Computed values

Formula & Symmetry & Method & Result \\
\hline
AlGa3N4 & Cm & GGA-PBEsol & conventional cell volume (16 atoms) 178.2 Å³; volume per atom 11.14 Å³ \\
K3Mn2Cl7 & I4/mmm & r2SCAN+U+rVV10 & conventional cell volume 632.4 Å³; number of formula units Z 2; volume per atom 26.35 Å³ \\
magnesium iron oxide Mg$_2$FeO$_3$ & P$\bar{3}$m1, no. 164 & HSE & conventional cell volume 57.30 Å³; number of formula units Z 1 \\
Y-Cu-Au compound Y$_4$Cu$_3$Au & Pmm2, no. 25 & r²SCAN & conventional cell volume (Z = 1) 177.5 Å³ \\
calcium iron nickel arsenide CaFeNiAs$_2$ & I$\bar{4}$m2, no. 119 & r²SCAN & conventional cell volume (Z = 2) 173.7 Å³ \\
Ta$_3$C$_3$SeCl & R$\bar{3}$m, no. 166 & r2SCAN+rVV10 & conventional cell volume (hexagonal axes) 730.1 Å³; number of atoms in the cell 48; volume per atom 15.21 Å³ \\
KNaZnTe2 & I-4m2 & HSE & conventional cell volume (10 atoms) 319.4 Å³; volume per atom 31.94 Å³ \\
ordered Ga$_{0.75}$Al$_{0.25}$P$_{0.5}$Sb$_{0.5}$ & Amm2, no. 38 & r²SCAN & conventional cell volume 390.4 Å³; number of atoms in the cell 16; volume per atom 24.40 Å³ \\
cesium gold arsenide Cs$_5$AuAs$_2$ & R$\bar{3}$m, no. 166 & HSE & conventional cell volume (hexagonal axes, 24 atoms) 979.1 Å³ \\
BaLaAl & Cmcm & GGA-PBE & conventional cell volume 485.0 Å³; number of formula units Z 4 \\
Li2CaC3 & I4/mmm & r²SCAN & conventional cell volume (12 atoms) 136.9 Å³ \\
hafnium niobium carbide HfNbC$_2$ & P$\bar{6}$m2, no. 187 & GGA-PBEsol & conventional cell volume (Z = 1) 46.26 Å³ \\